Computed values

Y4TiF16 [P-1, #2] was studied in DFT-HSE06, where its theoretical smallest valence-to-conduction band separation at the same k-point equals 6.10 eV.

Within r2SCAN+rVV10, RbSrZnCl5 [C2/c, #15] is found to have a theoretical smallest valence-to-conduction band separation at the same k-point of 5.29 eV.

Ra2CdMoO6 [Fm-3m, #225] was studied in DFT-HSE06, where its theoretical smallest valence-to-conduction band separation at the same k-point equals 3.84 eV, its theoretical energy gap including spin-orbit interaction equals 3.64 eV and its theoretical lowest direct bandgap including spin-orbit interaction equals 3.84 eV.

Within DFT-HSE06, Ni2O(BO3) [Pnma] is found to have a theoretical smallest valence-to-conduction band separation at the same k-point of 1.44 eV.

Within DFT-HSE06, Rb2Cd2Te2Se [C2/m, #12] is found to have a theoretical smallest valence-to-conduction band separation at the same k-point of 2.22 eV, a theoretical energy gap including spin-orbit interaction of 2.04 eV and a theoretical lowest direct bandgap including spin-orbit interaction of 2.04 eV.

AlPS4 [P-42c, #112] was studied in GW (G₀W₀@r2SCAN), where its theoretical smallest valence-to-conduction band separation at the same k-point equals 5.07 eV, its quasiparticle residue at the top of the valence band equals 0.78 and its quasiparticle renormalization factor Z at the CBM equals 0.80.

Within DFT-r2SCAN, Ba2AgMoO6 [C2/m, #12] is found to have a theoretical smallest valence-to-conduction band separation at the same k-point of 0.12 eV.

CsRuIO6 [P312, #149] was studied in DFT-HSE06, where its theoretical smallest valence-to-conduction band separation at the same k-point equals 2.04 eV.

TlBiCuCl6 [C2, #5] was studied in DFT-HSE06, where its theoretical smallest valence-to-conduction band separation at the same k-point equals 2.23 eV and its theoretical energy gap including spin-orbit interaction equals 2.16 eV.

Within DFT-HSE06, K3CdCl5 [I4/mcm, #140] is found to have a theoretical smallest valence-to-conduction band separation at the same k-point of 4.78 eV and a theoretical energy gap including spin-orbit interaction of 4.71 eV.

Within DFT-HSE06, RbSnSb [R3m, #160] is found to have a theoretical smallest valence-to-conduction band separation at the same k-point of 0.83 eV, a theoretical energy gap including spin-orbit interaction of 0.68 eV and a theoretical lowest direct bandgap including spin-orbit interaction of 0.71 eV.

Within DFT-HSE06, CsZnNpS3 [Cmcm, #63] is found to have a theoretical smallest valence-to-conduction band separation at the same k-point of 1.74 eV.